First-principles data

formula, space group, case, functional, remark, result
RbSrMnO4, P212121, -, r2SCAN+U, -, μ_Mn 1.54 μ_B
Ba2Pd4InAs3, P-4m2, -, r2SCAN meta-GGA, -, E_f -0.8 eV/atom
BaPd2Si2, Cmcm, -, r2SCAN meta-GGA, -, ħω_p 3.4 eV; rms Fermi velocity √⟨v_F²⟩ 0.63 ×10⁶ m/s; logarithmic average phonon frequency ω_log 14 meV; α²F(ω)/ω-weighted RMS phonon energy 21 meV; Eliashberg function moment 2∫ω α²F(ω) dω 120 meV²; λ-weighted median phonon energy 15 meV
MnCN2, R-3m, -, PBEsol+SOC, -, net magnetization 0.0 μB/atom
glassy InGaZnO4, -, "substitutional As on the In site (AsIn), arithmetic mean over sites", HSE06 hybrid DFT, this method failed its lab check; a learned potential made the glass, ε(+1/0) − Ev 1.39 eV; Ec − ε(+1/0) 1.31 eV; ε(+2/0) − Ev 1.98 eV; Ec − ε(+2/0) 0.71 eV
Mo2Ga2C, P63/mmc, -, r2SCAN meta-GGA, without LO-TO splitting, highest optical phonon frequency at Γ 622 cm^-1
CuAsF5, C2/c, -, r2SCAN+rVV10 and HSE06, -, electronic part of the relative permittivity (εel) 2.50; ε0 − ε∞ 6.05; refractive index 1.58; birefringence Δn 0.178; sub-bandgap reflectance 0.051; electronic polarizability 7.25 Å³ per formula unit
LuCuO3, Pm-3m, on the lattice of LaCuO3, r2SCAN meta-GGA, -, mean nearest-neighbour (NN) spacing 2.081 angstrom; mean distance between the lutetium site and the 12 closest atoms 2.717 angstrom